Simulation summary

LiSbTe2 (space group R-3m)
functional: r2SCAN+D3(BJ)
conventional cell volume (hexagonal axes): 333.0 Å³
number of atoms in the cell: 12

CsAgZnSe2 (space group Cmme)
functional: r2SCAN+D4
unit cell volume: 576.0 Å³
number of formula units Z: 4

K2FeO4 (space group Pnma)
functional: r2SCAN+U
unit cell volume: 454.4 Å³
number of atoms in the cell: 28

WPd4 (space group I4/m)
functional: r2SCAN
unit cell volume (Z = 2): 148.0 Å³

Mg4AgZn2 (space group R-3m)
functional: r2SCAN
volume of the unit cell (hexagonal axes): 407.6 Å³
number of formula units Z: 3

HgCl (space group I4/mmm)
functional: r2SCAN+D4
unit cell volume: 219.7 Å³
number of atoms in the cell: 8
volume per atom: 27.46 Å³

Tl2ZnGeS4 (space group I-42m)
functional: r2SCAN+rVV10
unit cell volume (Z = 2): 373.0 Å³

SrO (space group Pm-3m)
functional: rigid-ion Morse (force field)
unit-cell volume (2 atoms): 29.76 Å³
volume per atom: 14.88 Å³

GdAuGa (space group Pnma)
functional: r2SCAN
unit cell volume (12 atoms): 252.1 Å³

Cs2CuNbTe4 (space group C2)
functional: r2SCAN
unit cell volume: 652.5 Å³
number of atoms in the cell: 16
volume per atom: 40.78 Å³

RbNbBrCl5 (space group P1)
functional: r2SCAN+rVV10
unit-cell volume: 221.5 Å³
number of atoms in the cell: 8

NaCrTe2 (space group P-3m1)
functional: r2SCAN
unit-cell volume (Z = 1): 105.5 Å³

2H-YCuO2 (space group P63/mmc)
functional: BEEF-vdW
conventional cell volume (Z = 2): 127.0 Å³

In2ScAlO6 (space group Cm)
functional: PET-OMat-S+D3(BJ) (machine-learned potential)
unit cell volume: 239.3 Å³
number of formula units Z: 2
volume per atom: 11.96 Å³

InSn4Bi (space group C2/m)
functional: r2SCAN+rVV10
unit cell volume (Z = 2): 331.7 Å³

CsKPdICl3 (space group Pm)
functional: PBEsol
unit-cell volume (7 atoms): 241.6 Å³

Zr6TcAs2 (space group P-62m)
functional: PBEsol
cell volume V (9 atoms): 173.8 Å³

LiSbS2 (space group P4/mmm)
functional: MACE-MPA-0 (machine-learned potential)
cell volume V: 79.93 Å³
number of atoms in the cell: 4

K4Ca2Cd2BiSb3 (space group Fmm2)
functional: r2SCAN
unit-cell volume: 1689 Å³
number of formula units Z: 4

LiAsO2 (space group P21)
functional: r2SCAN
unit cell volume: 112.2 Å³
number of formula units Z: 2
volume per atom: 14.02 Å³

CdZn3S2Se2 (space group Cmm2)
functional: PBEsol
volume of the conventional unit cell: 353.7 Å³
number of formula units Z: 2
volume per atom: 22.10 Å³

Hf2MoPt (space group P4/mmm)
functional: HSE06
unit-cell volume (Z = 1): 72.30 Å³

Nb4SiBi2 (space group I4/mcm)
functional: r2SCAN+rVV10
unit cell volume (28 atoms): 554.1 Å³
volume per atom: 19.79 Å³

La2AuS4 (space group P21/c)
functional: r2SCAN
unit cell volume (Z = 4): 650.2 Å³